DFT results

vdW-DF2 run on yttrium monoaluminate in #185 finished: unit cell volume = 371.8 Å³, number of atoms in the cell = 30
r2SCAN run on beta-cobalt metal finished: unit cell volume = 43.26 Å³, number of atoms in the cell = 4, volume per atom = 10.81 Å³
r2SCAN+rVV10 run on Y4Ge2N in #139 finished: unit cell volume = 316.7 Å³, number of formula units Z = 2, volume per atom = 22.62 Å³
PBEsol run on In4Cu4AgPt3 in #156 finished: unit cell volume = 189.6 Å³, number of atoms in the cell = 12, volume per atom = 15.80 Å³
HSE06 run on HgLi2Te2 in #139 finished: unit cell volume = 304.9 Å³, number of formula units Z = 2, volume per atom = 30.49 Å³
PBEsol run on CuAgLa2 in #38 finished: unit cell volume = 204.4 Å³, number of atoms in the cell = 8
optPBE-vdW run on TiSb3P in Pm finished: unit cell volume (Z = 1) = 125.2 Å³, volume per atom = 25.04 Å³
r2SCAN run on CsTa(PO4)2 in C2/m finished: unit cell volume (Z = 2) = 406.8 Å³, volume per atom = 16.95 Å³